First-principles data

r2SCAN meta-GGA gives Al2C in P-3 a volume per atom of 12.9 Å³ per atom.
r2SCAN meta-GGA gives Cs3KCd2F9 in #164 a volume per atom of 19.2 Å³ per atom.
rev-vdW-DF2 gives WCl3Br in C2/m (at 1.5 GPa) a volume per atom of 22.7 Å³ per atom.
r2SCAN meta-GGA predicts that Pb2HgF6 in #71 has a volume per atom of 16.2 Å³ per atom.
DFT (PBEsol) predicts that Sr2H3Br in #164 has a volume per atom of 17.3 Å³ per atom.
r²SCAN+U+rVV10 gives Li2PbMnI6 in #146 a volume per atom of 33.7 Å³ per atom.
DFT (PBEsol) gives BST 50/50 in #25 (1/1 superlattice) a volume per atom of 12.2 Å³ per atom.
r²SCAN+rVV10 gives LiMg3IrPtGa2 in #115 a volume per atom of 15.1 Å³ per atom.